Simulation summary

compound; space group; theory; result
BaSrCu2As4; Amm2; DFT (r2SCAN); "barium electric field gradient (Vzz) 1.79 ×10²¹ V/m²; η of the EFG at Ba 0.21; magnitude of the Ba quadrupole coupling constant 10.2 MHz; maximum barium nuclear quadrupole resonance (NQR) frequency 5.15 MHz; strontium electric field gradient (Vzz) 1.33 ×10²¹ V/m²; η of the EFG at Sr 0.16"
Y3Sc4Rh4; Immm; DFT (r2SCAN); "scandium electric field gradient (Vzz) -0.22 ×10²¹ V/m²; η of the EFG at Sc 0.10; magnitude of the Sc quadrupole coupling constant 1.19 MHz; maximum scandium nuclear quadrupole resonance (NQR) frequency 0.255 MHz"